Simulation summary

## CoGaCrO4 in No. 91
r²SCAN+U results
principal EFG component V_zz at the Co site: -11.3 ×10²¹ V/m²
Co-site field-gradient asymmetry parameter: 0.36
size of the Co NMR quadrupolar coupling C_Q: 114 MHz
highest nuclear quadrupole resonance frequency of cobalt: 24.2 MHz
principal EFG component V_zz at the Ga site: -1.83 ×10²¹ V/m²
Ga-site field-gradient asymmetry parameter: 0.94

## BiZnInF6 in No. 149
r²SCAN results
principal EFG component V_zz at the Bi site: 13.6 ×10²¹ V/m²
Bi-site field-gradient asymmetry parameter: 0.00
size of the Bi NMR quadrupolar coupling C_Q: 139 MHz
highest nuclear quadrupole resonance frequency of bismuth: 23.1 MHz
principal EFG component V_zz at the Zn site: 0.79 ×10²¹ V/m²
Zn-site field-gradient asymmetry parameter: 0.00

## Mg3AuZn2 in No. 65
r²SCAN results
principal EFG component V_zz at the Zn site: -0.18 ×10²¹ V/m²
Zn-site field-gradient asymmetry parameter: 0.74
size of the Zn NMR quadrupolar coupling C_Q: 0.518 MHz
highest nuclear quadrupole resonance frequency of zinc: 0.143 MHz

## Hf4GaN2 in No. 63
r²SCAN results
principal EFG component V_zz at the Ga site: 2.73 ×10²¹ V/m²
Ga-site field-gradient asymmetry parameter: 0.72
size of the Ga NMR quadrupolar coupling C_Q: 11.3 MHz
highest nuclear quadrupole resonance frequency of gallium: 6.10 MHz
principal EFG component V_zz at the N site: -1.32 ×10²¹ V/m²
N-site field-gradient asymmetry parameter: 0.77

## ordered Cs1.5Na0.5AgH3 in No. 164
r²SCAN results
principal EFG component V_zz at the Na site: -0.018 ×10²¹ V/m²
Na-site field-gradient asymmetry parameter: 0.00
size of the Na NMR quadrupolar coupling C_Q: 0.045 MHz
highest nuclear quadrupole resonance frequency of sodium: 0.022 MHz
principal EFG component V_zz at the Ag site: 35.0 ×10²¹ V/m²
Ag-site field-gradient asymmetry parameter: 0.00

## CsY(SeO3)2 in Pa-3
r²SCAN results
principal EFG component V_zz at the Cs site: -7.22 ×10²¹ V/m²
Cs-site field-gradient asymmetry parameter: 0.00
size of the Cs NMR quadrupolar coupling C_Q: 0.598 MHz
highest nuclear quadrupole resonance frequency of cesium: 0.128 MHz
principal EFG component V_zz at the Y site: 3.68 ×10²¹ V/m²
Y-site field-gradient asymmetry parameter: 0.00

## YZr2Rh2 in No. 139
r²SCAN results
principal EFG component V_zz at the Rh site: -7.45 ×10²¹ V/m²
Rh-site field-gradient asymmetry parameter: 0.00

## CeYBiO2 in I4mm
r²SCAN results
principal EFG component V_zz at the O site: -0.81 ×10²¹ V/m²
O-site field-gradient asymmetry parameter: 0.64
size of the O NMR quadrupolar coupling C_Q: 0.499 MHz
highest nuclear quadrupole resonance frequency of oxygen: 0.140 MHz